Crystal & Symmetry & System & Theory & Remark & Result \\
\hline
KCaBr2Cl & Cmcm & - & r²SCAN+rVV10 & - & electron effective mass along a 0.44 m_e; electron effective mass along the b axis 0.92 m_e; conduction-band effective mass along c 1.8 m_e \\
rhombohedral BeCd3S2Te2 & R3m, rhombohedral & - & MACE-MPA-0 (machine-learned potential) & - & elastic constant C44 13.11 GPa; Poisson's ratio (Hill) 0.347; aggregate compressional wave velocity V_P 3.704 km/s; S-wave velocity of the polycrystalline material 1.791 km/s; Debye temperature Θ_D from the average sound velocity 198.0 K \\
hexagonal B2CaIr3 & P6/mmm, hexagonal & - & r2SCAN & - & wavelength of the reflectance dip 700 nm; reflectance at the dip minimum 37 % \\
cubic Ca6Se8Zr & Fm-3m, cubic & -2.25% biaxial strain in the (001) plane, other dimensions held & PBEsol & - & softest optical mode frequency at q = 0 (negative if unstable) 70.36 cm⁻¹ \\
tetragonal Cr2EuNaO8 & I-4m2, tetragonal & - & r2SCAN & - & calculated VBM–CBM gap 0.7 eV \\
orthorhombic Al2GeN4Zn & Pmn2_1, orthorhombic & - & r²SCAN+rVV10, quasi-harmonic to first order & - & r²SCAN linear thermal expansion coefficient α_c at room temperature 3.2 ppm/°C \\
monoclinic Cs3SbS4·H2O & P2_1/c, monoclinic & (100) face, S-terminated, with Cs beneath, from the bulk band edges & HSE06 & - & surface EA 2.3 eV \\
Fm-3m CoSi2(111) on P-3m1 SrMg2Sb2(0001) & - & - & r²SCAN+rVV10 with HSE06 band edges & this method failed a lab check: a barrier's change between two metals on one substrate & n-type Schottky barrier 0.89 eV; p-type Schottky barrier 0.41 eV \\